{"formula": "MnFeGe", "sg": "#164", "xc": "r2SCAN", "energy above hull (E_hull) [meV atom⁻¹]": 97, "cohesive energy per atom [eV per atom]": 3.98, "total DOS at the Fermi energy [per eV per atom]": 0.57, "band-structure Sommerfeld coefficient γ_band [mJ/(mol K²)]": 3.99, "theoretical density [g/cm^3]": 7.74}
{"formula": "Cs2Rb3IrO6", "sg": "C2/m", "xc": "r2SCAN", "energy above hull (E_hull) [meV atom⁻¹]": 23, "cohesive energy per atom [eV per atom]": 3.58, "total DOS at the Fermi energy [per eV per atom]": 0.54, "band-structure Sommerfeld coefficient γ_band [mJ/(mol K²)]": 15.1, "theoretical density [g/cm^3]": 5.47, "formation energy per atom including spin-orbit coupling [eV per atom]": -1.277}